{"formula": "Ta3MoAs4P4", "sg": "Cm", "case": "neutral As vacancy (site 2 of 4), 36-atom cell", "xc": "r2SCAN+SOC", "D(E) averaged from about 0.4 eV below to about 0.4 eV above EF [states/eV per atom]": 0.220}
{"formula": "Mo2S8TaV", "sg": "P-6m2", "case": "Va(S)^{0} center (site 1 of 4), 36 atoms per supercell, pure elements as reference", "xc": "SevenNet-0 (machine-learned potential)", "remark": "doubtful: it includes the strain energy of another functional's geometry", "defect formation enthalpy ΔHf [eV]": 2.40}
{"formula": "CuVO4", "sg": "Imma", "xc": "HSE06+SOC", "a-axis electrical conductivity per relaxation time σ/τ of the undoped material at 900 K [×10¹⁸ per Ω m s]": 9.6e-05, "σb/τ (undoped, 900 K) [×10¹⁸ per Ω m s]": 0.00032, "intrinsic σ/τ along c at 900 K [×10¹⁸ per Ω m s]": 2.1e-05}
{"formula": "BrCl5CsLiTe", "sg": "P1", "xc": "PBEsol", "electron effective mass m* [m₀]": 1.77}
{"formula": "Cd2Li4Sn", "sg": "R-3m", "xc": "r2SCAN", "average volume of lithium atoms by Bader partitioning [Å3]": 4.0, "average volume of cadmium atoms by Bader partitioning [Å3]": 31.4, "average volume of tin atoms by Bader partitioning [Å3]": 50.5}
{"formula": "Br6InMgSc", "sg": "P312", "xc": "r2SCAN+rVV10", "electron effective mass m* [m₀]": 4.40}
{"formula": "CMn2RuZn", "sg": "P4/mmm", "case": "same cell size and shape as Mn2CoZnC", "xc": "PBEsol+DMFT", "largest persistent d-electron local moment in the paramagnet [Bohr magnetons]": 1.998, "largest instantaneous d-shell magnetic moment [Bohr magnetons]": 2.614}
{"formula": "a-As32Ge18Se31S19", "xc": "r2SCAN+rVV10", "remark": "a learned potential made the glass; this method failed its lab check; its conductivities tend to be low", "κAF at 600 K [W m-1 K-1]": 0.162}
{"formula": "Ag2GdIn", "sg": "Fm-3m", "case": "(100) facet, terminated by a half-occupied layer of Ag, with GdIn beneath", "xc": "r2SCAN", "sphere-integrated magnetic moment of the topmost gadolinium atoms [Bohr magnetons]": 7.14}
{"formula": "olivine-type GeMg2S4", "case": "Li(Mg) center, growth environment most conducive to this defect, lattice site 4c (0.23, 0.25, 0.5)", "xc": "r2SCAN with HSE06 band edges", "remark": "further charges may be stable", "formation energy for EF in the middle of the band gap [eV]": 0.15}
{"formula": "barium hexafluoroplumbate (BaPbF6)", "sg": "R-3m", "xc": "WC", "remark": "without LO-TO splitting", "highest phonon wavenumber at q = 0 (without LO–TO splitting) [cm⁻¹]": 501}
{"formula": "AlBiCu2Se4", "sg": "I-42m", "xc": "r2SCAN shifted to the HSE06 gap+SOC", "refractive index in the long-wavelength limit": 3.19, "electronic contribution to the dielectric constant": 10.2, "refractive index at a wavelength of 589 nm": 2.96, "long-wavelength birefringence": 0.337, "double refraction for 589 nm light": 0.620, "direct absorption edge (α = 1 μm⁻¹) [eV]": 1.28}
{"formula": "Ag2LaSb4Y", "sg": "P4mm", "xc": "r2SCAN+rVV10", "average volume of lanthanum atoms by Bader partitioning [Å3]": 22.8, "average volume of yttrium atoms by Bader partitioning [Å3]": 16.7, "average volume of silver atoms by Bader partitioning [Å3]": 20.2, "average volume of antimony atoms by Bader partitioning [Å3]": 30.7}
{"formula": "Al2CTe", "sg": "I-42d", "xc": "GW (G0W0@r2SCAN)", "calculated electronic band gap [eV]": 1.72}
{"formula": "HfCuAl", "sg": "P-62m", "xc": "r2SCAN", "perceptual lightness L*": 79, "a* coordinate in CIELAB color space": -1, "CIE 1976 b* coordinate": -2, "chroma C*": 2}
{"formula": "film of SnO(001) on InGaAs2(001) [zincblende (100)]", "xc": "r2SCAN+rVV10", "ideal work of separation [J/m2]": 0.277, "d_min (film–substrate) [Å]": 3.37, "interface dipole (ID) [eV]": -0.435}